Calculated properties

## GaIr$_{2}$BaGe in I4mm, 193Ir Mössbauer resonance
r2SCAN meta-GGA results
Ir isomer shift relative to Ir metal: -0.52 mm/s

## IrGe$_{2}$ in C2/m, 193Ir Mössbauer resonance
r2SCAN meta-GGA results
Ir isomer shift relative to Ir metal: -0.20 mm/s

## IrRh$_{15}$Fe$_{4}$ in P4/mmm, 193Ir Mössbauer resonance
r2SCAN meta-GGA results
Ir isomer shift relative to Ir metal: 0.72 mm/s